DFT results

LDA gives rhombohedral Sc₂LuAlO₆ (No. 146) a unit cell volume (hexagonal axes, Z = 3) of 328.6 Å³.
PET-OMAD-S+D3(BJ) (machine-learned potential) predicts that CuPt-ordered Ga2PAs (R3m) has a volume of the unit cell (hexagonal axes) of 248.8 Å³, a number of atoms in the cell of 12 and a volume per atom of 20.74 Å³.
r²SCAN predicts that rhombohedral Fe (No. 166) has a unit cell volume (hexagonal axes, 9 atoms) of 88.99 Å³ and a volume per atom of 9.888 Å³.
mBEEF predicts that NaAlMo2O8 (P-3m1) has a conventional cell volume of 167.8 Å³, a number of formula units Z of 1 and a volume per atom of 13.99 Å³.
r2SCAN+rVV10 gives triclinic C₁₃H₁₄O₆ (No. 2) a unit-cell volume of 596.6 Å³ and a number of atoms in the cell of 66.
r2SCAN+D3(BJ) predicts that In3GaTeSe3 (Pm) has a unit cell volume of 479.8 Å³ and a number of formula units Z of 2.
PBEsol predicts that orthorhombic BaSnZr₂O₆ (No. 25) has a unit cell volume (Z = 1) of 145.1 Å³.
PET-OMat-S+D3(BJ) (machine-learned potential) gives CsKAgSb (Ama2) a unit cell volume (16 atoms) of 598.5 Å³ and a volume per atom of 37.40 Å³.